Calculated properties

Crystal	Symmetry	System	Method	Remark	Result
BaGa<sub>2</sub>As<sub>2</sub> (barium gallium arsenide)	P2<sub>1</sub>/c, no. 14	N substitutional on As, Wyckoff 4e, fractional coordinates (0.29, 0.11, 0.97), defect formation energy minimized over allowed chemical potentials	r2SCAN+rVV10 with HSE06 band edges	further charges may be stable	formation energy in the 0 charge state with the Fermi level at the valence band maximum 1.50 eV; formation energy in the -1 charge state with the Fermi level at the valence band maximum 2.99 eV; formation energy in the -2 charge state with the Fermi level at the valence band maximum 4.32 eV; formation energy in the -3 charge state with the Fermi level at the valence band maximum 6.52 eV; formation energy in the -4 charge state with the Fermi level at the valence band maximum 7.97 eV
barite-type O<sub>4</sub>SSr	-	Cl substitutional on O, Wyckoff 4c, x = 0.2, y = 0.25, z = 0.54, in the chemical potential limit that most favors the defect	r2SCAN with HSE06 band edges	-	formation energy in the +1 charge state with the Fermi level at the valence band maximum -0.95 eV; formation energy in the 0 charge state with the Fermi level at the valence band maximum 2.47 eV; formation energy in the -1 charge state with the Fermi level at the valence band maximum 6.38 eV